Computed values

At the r²SCAN level, Nb12NiAl3 (Pmmm, No. 47) shows a nickel electric field gradient (V_zz) of 0.38 ×10²¹ V/m², a (V_xx − V_yy)/V_zz at the Ni site of 0.07, a Ni quadrupolar coupling magnitude of 1.48 MHz and a highest Ni NQR frequency of 0.738 MHz.
According to the study of doping limits (r²SCAN+rVV10, against HSE06's band edges), Dy6PtCl10 (P-1, No. 2) has a p-type doping limit above the VBM of -0.76 eV.
According to r²SCAN, LaAu2GaAl (I-4m2, No. 119) has a Fermi-level DOS including spin-orbit effects of 0.43 per eV per atom.
At the r²SCAN level, NaGaSe2 (I4/mcm, No. 140) shows a density of 4.49 g/cc, a formation energy ΔE_cp relative to the most competing phases of 21 meV/atom and a cohesive energy of 3.24 eV per atom.
According to r²SCAN+rVV10, TbPSe4 (P-1, No. 2) has a m_e* at 8° from [110] of 0.52 m₀, a m_e* at 17° from [1−10] of 0.65 m₀ and an electron m* at 18° relative to the c axis of 2.3 m₀.
According to r²SCAN, Ca3BCNCl2 (Pnma, No. 62) has a high-frequency dielectric constant of 4.01, an ionic permittivity of 5.76, a refractive index of 2.00, a linear birefringence of 0.189, a sub-bandgap reflectance of 0.111 and an electronic polarizability α_e of 17.8 Å³ per formula unit.
At the r²SCAN+rVV10 level, Cs2Rb3KI6 (C2/m, No. 12) shows a volume per atom of 50.4 Å³/atom.
According to LDA, ZnSe (P63/mmc) has a density of states within about 0.2 eV of the Fermi energy of 0.162 states/eV per atom and a mean Fermi speed of 3.886 10⁵ m/s.